Crystal & Space group & Method & Result \\
\hline
3C-SiC & F-43m & PBEsol & cell volume V (Z = 4) 82.70 Å³ \\
SiI$_3$ & R$\bar{3}$ & r²SCAN+D4 & unit cell volume (hexagonal axes) 1019 Å³; number of atoms in the cell 24 \\
MgSi$_2$O$_5$ & Cmcm & PET-MAD-S 1.6 (machine-learned potential) & unit cell volume 303.5 Å³; number of formula units Z 4; volume per atom 9.485 Å³ \\
La$_2$RhPd & Amm2 & HISS & volume of the conventional unit cell (Z = 2) 198.1 Å³ \\
SrTe$_2$ & I4/mcm & PET-OMAD-S (machine-learned potential) & volume of the unit cell (12 atoms) 399.9 Å³ \\
MnBiS$_2$Cl & C2/m & PBEsol & volume of the unit cell (20 atoms) 431.3 Å³; volume per atom 21.57 Å³ \\
NaReF$_6$ & Fm$\bar{3}$m & SevenNet-0 (machine-learned potential) & cell volume V 616.6 Å³; number of formula units Z 4 \\
RbGeCl$_3$ & R3c & rev-vdW-DF2 & unit-cell volume (hexagonal axes, Z = 6) 884.1 Å³ \\
Y2Sc4O9 & P-3c1 & r2SCAN & unit-cell volume 377.4 Å³; number of atoms in the cell 30 \\
Cr$_2$BPS$_6$ & R3 & PBE & volume of the conventional unit cell (hexagonal axes, Z = 3) 615.3 Å³ \\
ilmenite-type MnGeO3 & R-3 & MACE-MPA-0 (machine-learned potential) & cell volume (hexagonal axes, Z = 6) 332.3 Å³ \\
ZrTiSn$_2$Se$_8$ & P2/m & PBE+D3(BJ) & conventional cell volume (12 atoms) 291.6 Å³ \\
Cr2FeC & Pnma & PBE & unit-cell volume 152.2 Å³; number of formula units Z 4 \\
CsAgPo & P4/nmm & HSE06 & unit cell volume (6 atoms) 233.0 Å³ \\
Tl$_5$F$_3$Br$_2$ & C2/m & PBEsol & cell volume V 558.3 Å³; number of formula units Z 2; volume per atom 27.91 Å³ \\
YGa$_3$ & P6$_3$/mmc & r2SCAN & volume of the conventional unit cell (8 atoms) 153.4 Å³ \\
RbCoF3 & Pm-3m & PET-OMat-S (machine-learned potential) & volume of the unit cell 73.13 Å³; number of formula units Z 1 \\
KB2SbO6 & R-3 & r2SCAN & cell volume V (hexagonal axes, 30 atoms) 376.8 Å³ \\
Li$_2$Al & Cmcm & PET-OMat-S (machine-learned potential) & conventional cell volume 195.7 Å³; number of atoms in the cell 12 \\
BaSr2PdO5 & Immm & r2SCAN & conventional cell volume 274.7 Å³; number of formula units Z 2 \\
CaMgGa3 & I-4m2 & r²SCAN+D4 & cell volume (Z = 2) 203.6 Å³ \\
Fe$_3$Co$_3$NiPt & C2/m & MACE-MPA-0 (machine-learned potential) & conventional cell volume (16 atoms) 194.2 Å³; volume per atom 12.14 Å³ \\
TiWMo2Si8 & Pmmm & r²SCAN+SOC & volume of the unit cell (Z = 1) 162.1 Å³; volume per atom 13.51 Å³ \\
ZrIBr & Pnma & vdW-DF3-opt2 & volume of the unit cell 340.4 Å³; number of formula units Z 4; volume per atom 28.37 Å³ \\